* ZrNb2MoN4 [No. 164]: PBEsol cell volume V 86.03 Å³, number of formula units Z 1
* HfTi3O8 [Cm]: PBEsol conventional cell volume 299.9 Å³, number of atoms in the cell 24
* Sc4GaAs5 [No. 44]: PET-OMat-S (machine-learned potential) volume of the unit cell 554.8 Å³, number of formula units Z 2
* NiInZrS3 [P21/m]: r2SCAN cell volume (Z = 2) 257.4 Å³, volume per atom 21.45 Å³
* Cu2Ni2AgAuIn4 [Cm]: PET-OMat-S (machine-learned potential) volume of the conventional unit cell (Z = 2) 361.0 Å³
* Sc5Ga3 [No. 193]: r2SCAN unit-cell volume 336.0 Å³, number of atoms in the cell 16
* Rb2HgTe [No. 225]: r²SCAN+rVV10 conventional cell volume 615.2 Å³, number of atoms in the cell 16
* In3AlP2As2 [Pmm2]: PET-OMat-S (machine-learned potential) unit cell volume (8 atoms) 210.9 Å³
* HfIrCo4 [No. 216]: r2SCAN unit cell volume (Z = 4) 305.4 Å³
* AlInGa4P2As4 [No. 21]: BEEF-vdW cell volume (Z = 2) 572.4 Å³
* Sr6Ni4Ga2O17 [No. 174]: r²SCAN+U unit cell volume (58 atoms) 742.4 Å³
* yttrium hexaboride [No. 221]: AM05 cell volume 67.77 Å³, number of atoms in the cell 7, volume per atom 9.681 Å³
* LaTi6Rh3 [Cmcm]: r2SCAN volume of the conventional unit cell 714.8 Å³, number of formula units Z 4
* Sn4Co2PdNi [No. 38]: PBEsol volume of the conventional unit cell (Z = 2) 266.7 Å³, volume per atom 16.67 Å³
* Ag2CoMnF7 [Imma]: PBE+U volume of the unit cell 622.2 Å³, number of formula units Z 4
* Mg2NiBeSi2 [No. 31]: r2SCAN cell volume V 171.2 Å³, number of atoms in the cell 12
* CaCu2Au2Al8 [No. 12]: PBEsol unit-cell volume (26 atoms) 419.6 Å³, volume per atom 16.14 Å³
* SrAlGaPo4 [No. 23]: PBEsol unit-cell volume 478.7 Å³, number of atoms in the cell 14
* InSb-IV [Cmcm]: LDA cell volume 640.4 Å³, number of formula units Z 12
* ZnGeO2 [No. 62]: rev-vdW-DF2 volume of the unit cell 255.8 Å³, number of atoms in the cell 16, volume per atom 15.99 Å³
* Zn4SSeTe2 [P-4m2]: Stillinger-Weber (force field) volume of the conventional unit cell (8 atoms) 199.3 Å³
* MgIr3B2 [No. 119]: r2SCAN volume of the unit cell (12 atoms) 146.0 Å³, volume per atom 12.17 Å³
* Na2AgCl3 [No. 139]: r²SCAN+rVV10 unit cell volume (Z = 2) 255.0 Å³
* spinel zinc thiochromite [No. 227]: r2SCAN unit-cell volume 1001 Å³, number of atoms in the cell 56